{"formula": "V3GeC", "sg": "Cmcm", "case": "dilute-limit Y incorporation", "xc": "r2SCAN", "remark": "it replaces V", "heat of solution at saturation [eV]": 2.89, "change of volume [Å³ per solute atom]": 13.9}
{"formula": "NiPd3Si4", "sg": "P2_1/m", "case": "dilute-limit Au incorporation", "xc": "r2SCAN", "remark": "it replaces Ni", "heat of solution at saturation [eV]": 0.50, "change of volume [Å³ per solute atom]": 8.7}
{"formula": "ScNiSn", "sg": "P-62m", "case": "dilute-limit V incorporation", "xc": "r2SCAN", "remark": "it replaces Sc", "heat of solution at saturation [eV]": 0.76, "change of volume [Å³ per solute atom]": -5.3, "solute moment [μB]": 2.0}
{"formula": "Ca2RhCu3", "sg": "R-3m", "case": "dilute Sn solute", "xc": "r2SCAN", "remark": "it replaces Cu", "heat of solution at saturation [eV]": 0.91, "change of volume [Å³ per solute atom]": 13.9}
{"formula": "AuSn2", "sg": "Pbca", "case": "dilute P solute", "xc": "r2SCAN", "remark": "it replaces Sn", "heat of solution at saturation [eV]": 0.65, "change of volume [Å³ per solute atom]": -9.9}
{"formula": "TiW3", "sg": "Fm-3m", "case": "dilute-limit Si incorporation", "xc": "r2SCAN", "remark": "it replaces W", "heat of solution at saturation [eV]": 1.38, "change of volume [Å³ per solute atom]": -2.3}
{"formula": "L10 MnIr", "case": "dilute-limit Ag incorporation", "xc": "r2SCAN", "remark": "it replaces Ir", "heat of solution at saturation [eV]": 0.71, "change of volume [Å³ per solute atom]": 5.0}
{"formula": "SrMnBi2", "sg": "I4/mmm", "case": "dilute-limit La incorporation", "xc": "r2SCAN+rVV10", "remark": "it replaces Sr", "heat of solution at saturation [eV]": -0.02, "change of volume [Å³ per solute atom]": -4.1}
{"formula": "TaPd", "sg": "P4/nmm", "case": "dilute-limit Sn incorporation", "xc": "r2SCAN", "remark": "it replaces Ta", "heat of solution at saturation [eV]": 0.32, "change of volume [Å³ per solute atom]": 1.3}
{"formula": "ZrMn6Ge6", "sg": "P6/mmm", "case": "dilute-limit P incorporation", "xc": "r2SCAN", "remark": "it replaces Ge", "heat of solution at saturation [eV]": 0.60, "change of volume [Å³ per solute atom]": -3.6}
{"formula": "L12 TiAl3", "sg": "Pm-3m", "case": "dilute Te solute", "xc": "r2SCAN", "remark": "it replaces Ti", "heat of solution at saturation [eV]": 3.26, "change of volume [Å³ per solute atom]": 14.7, "strongest binding with a neighbouring vacancy [eV]": -0.42}
{"formula": "Mg2NiRh5B2", "sg": "P4/mbm", "case": "dilute-limit Ga incorporation", "xc": "r2SCAN", "remark": "it replaces Ni", "heat of solution at saturation [eV]": -0.16, "change of volume [Å³ per solute atom]": 2.8}
{"formula": "Ti3SiN2", "sg": "P63/mmc", "case": "dilute La solute", "xc": "r2SCAN", "remark": "it replaces Ti", "heat of solution at saturation [eV]": 3.67, "change of volume [Å³ per solute atom]": 16.7}
{"formula": "η-AuSn4", "sg": "Ccce", "case": "dilute-limit Sb incorporation", "xc": "r2SCAN", "remark": "it replaces Sn", "heat of solution at saturation [eV]": 0.21, "change of volume [Å³ per solute atom]": 2.3}
{"formula": "La3Ir3O11", "sg": "Pn-3", "case": "dilute Sb solute", "xc": "r2SCAN", "remark": "it replaces Ir", "heat of solution at saturation [eV]": 0.39, "change of volume [Å³ per solute atom]": 3.0}
{"formula": "MoP", "sg": "P-6m2", "case": "dilute-limit Zr incorporation", "xc": "r2SCAN", "remark": "it replaces Mo", "heat of solution at saturation [eV]": 0.92, "change of volume [Å³ per solute atom]": 7.4}